- RbReO4 (space group I41/a): DFT (r2SCAN) volume of the unit cell (24 atoms) 451.0 Å³
- Ge1 O4 Ti1 (space group P2/c): DFT (LDA) conventional cell volume (12 atoms) 113.8 Å³
- WMoRuCo (space group Pmm2): MACE-MPA-0 (machine-learned potential) unit cell volume 56.11 Å³, number of atoms in the cell 4
- Hf1 O8 V3 (space group C2/m): DFT-PBEsol unit-cell volume 250.8 Å³, number of atoms in the cell 24
- NaLiSc2Te4 (space group I-4): DFT (LDA) unit cell volume 543.4 Å³, number of formula units Z 2
- ordered Hf0.5Zr0.5TaSi (space group I4mm): hybrid DFT (HSE06) cell volume (12 atoms) 214.9 Å³
- Ga1 Re3 (space group Pm-3n): r2SCAN+SOC unit cell volume 116.8 Å³, number of formula units Z 2, volume per atom 14.60 Å³
- Cd1 S2 Zn1 (space group Ima2): DFT-PBE cell volume 736.7 Å³, number of formula units Z 8
- Ruddlesden-Popper Ba2ZrO4 (space group I4/mmm): DFT (r2SCAN) unit-cell volume 237.2 Å³, number of formula units Z 2
- ordered Rb0.5K0.5AlCl4 (space group Cmmm): rVV10 volume of the conventional unit cell 632.0 Å³, number of atoms in the cell 24, volume per atom 26.33 Å³
- Mo1 Zn9 (space group R3m): DFT (r2SCAN) unit cell volume (hexagonal axes, Z = 6) 856.2 Å³
- GaBAl4N6 (space group Cm): PET-OMAD-S (machine-learned potential) unit cell volume (24 atoms) 234.5 Å³
- Hg4 S1 Se3 (space group P-43m): PET-OMat-S (machine-learned potential) cell volume V 238.7 Å³, number of formula units Z 1
- Ge1 Ir4 Si1 (space group Pmn2_1): DFT (r2SCAN) volume of the unit cell 167.1 Å³, number of formula units Z 2
- ilmenite-type ZnGeO3 (space group R-3): DFT-PBEsol conventional cell volume (hexagonal axes) 297.2 Å³, number of atoms in the cell 30
- Ti(CO3)2 (space group P-3): r2SCAN+rVV10 unit cell volume (9 atoms) 93.96 Å³, volume per atom 10.44 Å³